Computed values

| Crystal | Case | Functional | Highest power factor over relaxation time (300 K) [×10¹⁰ W/(m K² s)] | Highest power factor over relaxation time (600 K) [×10¹⁰ W/(m K² s)] | Highest power factor over relaxation time (900 K) [×10¹⁰ W/(m K² s)] |
|---|---|---|---|---|---|
| cubic double perovskite Sr2CaWO6 | hole carriers | HSE06 with spin–orbit coupling | 32 | 59 | 70 |